{"formula": "tetragonal CrNb₁₅O₁₃", "sg": "P4/mmm", "xc": "r2SCAN", "V/N [A^3/atom]": 13}